When MgCd8 (space group I4/mmm) is calculated with r²SCAN, the volume of the conventional unit cell (Z = 2) is 386.7 Å³.
When Y2BiO5 (space group P21/c) is calculated with r2SCAN+rVV10, the unit-cell volume is 915.8 Å³, the number of atoms in the cell is 64 and the volume per atom is 14.31 Å³.